| Compound | Symmetry | System | Method | Bulk modulus B_0 [GPa] |
|---|---|---|---|---|
| AlBN2 | Pm | +5.4% [010]/[100] shear strain | rev-vdW-DF2 | 138 |